compound & space group & system & observed & method & remark & result \\
\hline
Ca2TaIr4Ge3 & P-4m2 & - & - & r²SCAN & - & R(450 nm) 45 %; R(550 nm) 45 %; R(633 nm) 54 %; R(650 nm) 55 % \\
BaPdZn$_{2}$Ga & Imm2, orthorhombic & - & - & r²SCAN & - & elastic tensor component C$_{44}$ 16.3 GPa; elastic tensor component C$_{55}$ 17.7 GPa; elastic tensor component C$_{66}$ 8.7 GPa \\
CaSc$_{2}$S$_{3}$(10$\bar{1}$1) & P$\bar{3}$m1, trigonal & top layer Ca, then S & - & r²SCAN & - & WF 2.83 eV \\
Tl3Mn2PdCl9 & P-3m1 & - & - & r2SCAN+U+rVV10 & - & Mn-site μ$_{spin}$ magnitude (incl. SOC) 4.34 μB; Pd-site μ$_{spin}$ magnitude (incl. SOC) 1.13 μB \\
lithium orthothioborate (Li$_{3}$BS$_{3}$) & Pnma, orthorhombic & chlorine at the sulfur position, Wyckoff position 8d at (0.08, 0.59, 0.24) & - & HSE & - & (+/0) thermodynamic transition level above the valence band edge 3.08 eV; (+/0) thermodynamic transition level below the conduction band edge 1.05 eV; (0/-) thermodynamic transition level above the valence band edge 3.18 eV; (0/-) thermodynamic transition level below the conduction band edge 0.95 eV \\
CdMnCrS$_{4}$ & Imma, orthorhombic & - & - & r²SCAN & - & plasma frequency 1.63 eV; rms band velocity at the Fermi level 2.79 ×10⁵ m/s; bulk resistivity × electron mean free path 55.0 ×10⁻¹⁶ Ω m²; min. plasma freq. 1.32 eV; maximum plasma frequency 1.81 eV; figure of merit ρλ along the optimal transport axis 46.8 ×10⁻¹⁶ Ω m² \\
LaZrO$_{2}$ & P1, triclinic & - & - & r²SCAN & - & calculated density 6.50 g/cc; energy above the convex hull of competing phases 92 meV atom⁻¹; atomization energy per atom 6.78 eV/atom; total density of states (TDOS) at E$_{F}$ 0.16 per eV per atom \\
BaSr3Si2 & Pmc21 & electrons & - & r2SCAN+SOC & The undoped crystal's own electrons and holes change the coefficient by 10 μV/K or more up to 10¹⁸ per cm³ at 600 K and up to 10¹⁹ at 900 K, and the second set's often at heavier doping and lower temperature too. Those values hang on the gap, and on giving electrons and holes the same relaxation time. r2SCAN usually makes a gap too narrow. HSE06 gives these bands a gap of 0.56 eV & peak thermoelectric power factor per relaxation time at 300 K 4.2 ×10¹⁰ W/(m K² s); peak thermoelectric power factor per relaxation time at 600 K 12 ×10¹⁰ W/(m K² s); peak thermoelectric power factor per relaxation time at 900 K 19 ×10¹⁰ W/(m K² s) \\
In$_{2}$O$_{3}$ (110) deposited on Sc$_{2}$O$_{3}$ (110) & - & - & - & r2SCAN+rVV10 with HSE06 band edges & - & valence band discontinuity ΔE$_{v}$ (positive if higher in In$_{2}$O$_{3}$) 0.183 eV; conduction band discontinuity ΔE$_{c}$ (positive if higher in In$_{2}$O$_{3}$) -2.90 eV \\
Ba$_{5}$Sr$_{7}$ & Pmm2, orthorhombic & - & - & r²SCAN & - & atomization energy per atom 1.91 eV/atom; calculated density 2.92 g/cc \\
Ca$_{2}$AuSi & R3m, rhombohedral & - & - & r2SCAN+rVV10 & - & K 27.1 GPa \\
Ag$_{4}$In$_{3}$Sn$_{2}$ & C2/m, monoclinic & - & - & r²SCAN & - & abs. cross section per particle volume (small sphere in water, 400–700 nm) 11 μm²/μm³; abs. cross section per particle volume (small sphere in water, 700–1350 nm) 2.4 μm²/μm³ \\
YCo2Ge2 & I4/mmm & - & - & AM05 & - & softest optical mode frequency at q = 0 (negative if unstable) 139.4 cm^-1 \\
gamma-Nb$_{4}$N$_{3}$ & I4/mmm, tetragonal & - & NbN0.75 (alloy, tetragonal, I4/mmm): density = 8.32 g/cm³ (300 K, 42.9 at.% N) & r²SCAN & - & modulus of elasticity in shear 156 GPa; Young modulus 398 GPa; Poisson ratio 0.28; calculated density 8.25 g/cc; K 301 GPa; A$_{U}$ 0.80 \\
Fe$_{2}$Pt & C2/m, monoclinic & - & - & r²SCAN & - & saturation magnetic polarisation J$_{s}$ 1.86 T; Fermi-level spin polarization -58 % \\
HfS$_{2}$ (0001) deposited on GdVO$_{4}$ (100) & - & - & - & r2SCAN+rVV10 with HSE06 band edges & 4f levels left out & valence band discontinuity ΔE$_{v}$ (positive if higher in HfS$_{2}$) 1.53 eV; conduction band discontinuity ΔE$_{c}$ (positive if higher in HfS$_{2}$) -1.09 eV \\
Nb5Ge2As & I4/mcm & - & - & r²SCAN & - & interband ε$_{2}$ averaged over 800–2500 nm 39 \\
GaAl$_{3}$As$_{4}$ & P$\bar{4}$3m, cubic & - & - & r²SCAN & - & E above hull 3 meV atom⁻¹; atomization energy per atom 3.72 eV/atom; calculated density 4.09 g/cc \\
Sr$_{2}$ZnSbP & P2$_{1}$/m, monoclinic & at 300 kelvin & - & r2SCAN+rVV10 & - & lattice contribution to the thermal conductivity 2.2 W/(m·K); κ$_{L}$ (isotopically pure) 2.2 W/(m·K); lattice thermal conductivity at a grain size of 100 nm 1.6 W/(m·K); phonon thermal diffusivity 1.7 mm²/s; constant-volume heat capacity 1.33 MJ/(m³ K); anharmonic phonon line width in % of frequency (heat-capacity-weighted average) 1.5 \\
Ti2Fe3Al & P63/mmc & (10-10) surface & - & r²SCAN & - & surface energy σ 2.51 J/m^2 \\
LaAgOTe & P4/nmm & - & - & r2SCAN+SOC & - & ratio of a-axis electrical conductivity to relaxation time at 900 K without doping 0.00020 ×10¹⁸ per Ω m s; undoped electrical conductivity over relaxation time along the c axis at 900 K 0.00011 ×10¹⁸ per Ω m s \\
Tl$_{3}$U$_{3}$ZrS$_{8}$ & R$\bar{3}$m, rhombohedral & - & - & r2SCAN+rVV10 & - & N_6s(E$_{F}$) of Tl in states/(eV·Tl atom) 0.001; N_6p(E$_{F}$) of Tl in states/(eV·Tl atom) 0.016; N_6d(E$_{F}$) of U in states/(eV·U atom) 0.12; N_5f(E$_{F}$) of U in states/(eV·U atom) 0.54; N_4d(E$_{F}$) of Zr in states/(eV·Zr atom) 0.27; N_3p(E$_{F}$) of S in states/(eV·S atom) 0.037 \\
Mg$_{3}$Au$_{2}$Sn & P4/mmm, tetragonal & - & - & r²SCAN & - & width of the photon-energy range with hyperbolic dispersion 0.00 eV; interband ε$_{2}$ averaged over 800–2500 nm 38 \\
R-Nb2O5 & C2/m & - & Nb2O5 (U3O8 type): band gap = 3.3 eV & r²SCAN & - & calculated band gap 2.73 eV \\